* tetragonal BaIr4In6 (#121): DFT (r2SCAN) absorption of a small sphere in water (400 to 700 nm) 16 μm²/μm³, absorption of a small sphere in water (700 to 1350 nm) 7.5 μm²/μm³